Calculated properties

Crystal & Symmetry & Functional & Result \\
\hline
B$_{2}$CuZr$_{2}$ & Cmmm & r2SCAN & unit cell volume 132.0 Å³; number of formula units Z 2 \\
ordered Cd$_{0.25}$Hg$_{0.75}$Te & Amm2, #38 & Stillinger-Weber (force field) & cell volume V (16 atoms) 583.2 Å³ \\
ordered CdS$_{0.625}$Se$_{0.375}$ & P3m1, #156 & r2SCAN & volume of the conventional unit cell 426.4 Å³; number of atoms in the cell 16 \\
OsIr3Be4 & Cmmm & PBE & cell volume V 175.8 Å³; number of formula units Z 2 \\
KPdCrF6 & C2 & r2SCAN+U & unit-cell volume 575.6 Å³; number of atoms in the cell 36; volume per atom 15.99 Å³ \\
Lu$_{3}$Ni$_{25}$ & P3m1, #156 & r2SCAN & conventional cell volume 683.2 Å³; number of atoms in the cell 56 \\
BiSb$_{3}$Te$_{6}$ & R3m, #160 & rev-vdW-DF2 & volume of the conventional unit cell (hexagonal axes, Z = 3) 999.3 Å³ \\
half-Heusler ZrCoSb & F-43m & r2SCAN & cell volume (12 atoms) 223.2 Å³ \\